Computed values

| crystal | symmetry | functional | estimated energy of Ce³⁺'s 5d-4f emission [eV] |
|---|---|---|---|
| GaO₆Sr₂Ta | I4/m, no. 87 | an estimate of Ce³⁺'s light (r2SCAN+U ΔSCF and a learned potential's force constants, scaled to measurement) | 3.66 |